First-principles data

We ran DFT-r2SCAN on Y2RuZn3 [R-3m, no. 166] and found that its reflectance (λ = 450 nm) is 57 %, its reflectance (λ = 550 nm) is 55 %, its reflectance (λ = 633 nm) is 54 % and its reflectance (λ = 650 nm) is 54 %.
We ran DFT-r2SCAN on Rb4GeO4 [P21/c] and found that its heat of formation is -1.76 eV per atom.